| Crystal | Symmetry | Case | Method | Remark | Result |
|---|---|---|---|---|---|
| Al2GeO5 | Cmcm | - | r2SCAN | - | √⟨u²⟩ per Cartesian component for Al at 298 K 0.061 angstrom; √⟨u²⟩ per Cartesian component for Ge at 298 K 0.055 angstrom; √⟨u²⟩ per Cartesian component for O at 298 K 0.072 angstrom |
| FrNaPo | P4/nmm | - | r²SCAN+rVV10 shifted to the HSE06 gap | - | calculated onset energy in excess of the band gap Eg 0.15 eV; threshold energy for direct absorption of 10 per micrometer 2.99 eV; optical absorption coefficient for vertical transitions at a wavelength of 589 nm 3.3 per μm; ideal solar cell efficiency η (thickness L = 0.5 μm, direct absorption) 22.1 % |
| Cs2CuHgCl6 | I4/mmm | - | HSE06 | - | largest magnitude of the magnetisation integrated over one Cu-centred atomic sphere 0.63 μB |
| ScAg2Bi | P4/mmm | - | r2SCAN | - | volume-normalized absorption cross section of a small nanosphere in water (400–700 nm) 15 μm²/μm³; volume-normalized absorption cross section of a small nanosphere in water (700–1350 nm) 5.5 μm²/μm³ |
| W2MoPd | P4/mmm | - | MS2 | doubtful: it includes the strain energy of another functional's geometry | formation energy per atom 0.23 eV atom⁻¹ |
| Sr6Sb3P | P2_1/c | - | r²SCAN+rVV10 | - | electric field gradient (EFG) Vzz at phosphorus nuclei 1.89 ×10²¹ V/m²; ηQ(P) 0.83 |
| La2Ir3ZnGa4 | P-4m2 | - | r2SCAN | - | modulus of elasticity in shear 20.9 GPa; Young modulus 59.3 GPa; Poisson's ratio 0.42; mass per unit volume 10.4 g/cc; bulk modulus (K) 125 GPa; universal anisotropy factor AU 1.8 |
| MgP4 | P2_1/c | at a pressure of 10 GPa | r2SCAN | - | largest Mg–ligand distance in the first coordination shell 2.696 angstrom; relative volume variation -11.40 % |
| Ba6AsSe3S2 | C2/m | - | HSE06 | - | calculated VBM–CBM gap 1.16 eV |
| BaPdIn4 | Pmma | - | r2SCAN | - | unscreened free-electron (Drude) plasma energy 4.09 eV; minimum principal-axis bare plasma energy ħω_p,min 3.66 eV; lowest bulk plasmon energy 10.89 eV; plasmonic figure of merit −ε′/ε″ at 633 nm 0.32; opaque-surface solar absorptance α_sol 35 %; T_vis of a 10 nm film 18 % |
| YPdPt2Ge2 | P-3m1 | - | r2SCAN | - | unscreened free-electron (Drude) plasma energy 5.06 eV; minimum principal-axis bare plasma energy ħω_p,min 1.84 eV; lowest bulk plasmon energy 14.04 eV; plasmonic figure of merit −ε′/ε″ at 633 nm 0.21; opaque-surface solar absorptance α_sol 39 %; T_vis of a 10 nm film 36 % |
| Sr5MnN5 | C2/m | - | r2SCAN | - | dNN(Mn–N) 1.73 angstrom; dNN(Sr–N) 2.52 angstrom |
| AcGaZrO5 | C2/c | - | r2SCAN | - | ΔE(VB1–VB2) 0.00 eV |
| CaMg2As2 | P-3m1 | - | HSE06 | - | calculated minimum direct band gap 2.43 eV; calculated Eg^SOC 1.84 eV |
| C11H9ClN2O4 | P-1 | - | r²SCAN+rVV10 | - | mean Bader atomic volume of carbon 9.6 Å³; mean Bader atomic volume of hydrogen 6.0 Å³; mean Bader atomic volume of oxygen 15.4 Å³; mean Bader atomic volume of nitrogen 7.1 Å³; mean Bader atomic volume of chlorine 29.0 Å³ |
| CuAl3P2Te2 | P-4m2 | - | HSE06 | - | bulk modulus 70 GPa |
| CrVO4 | C2/m | - | r²SCAN+U | without scattering by spins | lattice thermal conductivity along the a axis at 300 K from the Boltzmann transport equation with r2SCAN+U 9.36 W m-1 K-1; r2SCAN+U phonon thermal conductivity in the b direction at 300 K from the Boltzmann transport equation 19.28 W m-1 K-1; κph ∥ c (300 K, BTE, r2SCAN with Hubbard U) 11.58 W m-1 K-1; largest principal value of the r2SCAN+U BTE lattice thermal conductivity tensor at 300 K 19.28 W m-1 K-1; average κL at 300 K without isotope scattering (r2SCAN+U, phonon BTE) 13.42 W m-1 K-1 |
| Ti4AuSnC2 | P-6m2 | - | r2SCAN | - | calculated VBM–CBM gap 0.00 eV |
| 2L-WSSe | - | - | r²SCAN+rVV10 | - | normal interface stiffness (Knn) 73.0 GPa/nm; in-plane interlayer spring constant per unit area (k∥) 24.5 GPa/nm; gap between the layers' outermost nuclei 3.20 angstrom |
| AgBi3O6 | P2/m | (1 0 0) facet, terminated by half a plane of O, with Bi beneath | r2SCAN | - | isotropic part of the surface stress tensor (positive for tension) -0.5 N/m |
| LaHfPd2 | P4/mmm | - | MACE-MPA-0 (machine-learned potential) | - | Hill shear modulus 27.04 GPa; E_VRH 72.55 GPa; elastic stiffness constant C11 113.4 GPa; elastic stiffness constant C12 68.93 GPa; elastic stiffness constant C13 50.12 GPa; elastic stiffness constant C33 121.9 GPa |
| RbAgHfTe2S | P2_1/m | - | r2SCAN | - | mass per unit volume 6.20 g/cc; decomposition energy ΔEd (compound minus competing phases) -2 meV atom⁻¹; atomization energy per atom 4.04 eV atom⁻¹ |
| Ag2SnSe3 | Imm2 | holes | r²SCAN + SOC | The undoped crystal's own electrons and holes change the coefficient by 10 μV/K or more up to 10²⁰ per cm³ at 300 K, up to 10²⁰ at 600 K and up to 10²⁰ at 900 K, and the second set's often at heavier doping and lower temperature too. Those values, of which some even have their sign reversed, hang on the overlap, and on giving electrons and holes the same relaxation time. r2SCAN can close a real gap | peak thermoelectric power factor per relaxation time at 300 K 8.5 ×10¹⁰ W/(m K² s); peak thermoelectric power factor per relaxation time at 600 K 14 ×10¹⁰ W/(m K² s); peak thermoelectric power factor per relaxation time at 900 K 17 ×10¹⁰ W/(m K² s) |
| Cs2MnS2 | Ibam | - | r²SCAN+rVV10 | - | hydrostatic pressure coefficient of the energy gap -68.3 meV/GPa; calculated hydrostatic deformation potential of the gap (dE_g/dlnV) 1.73 eV; calculated rate of change of the minimum vertical gap with the natural logarithm of volume 1.79 eV; volume scaling exponent of the magnetic moment 0.12; bulk modulus (K) 25.3 GPa |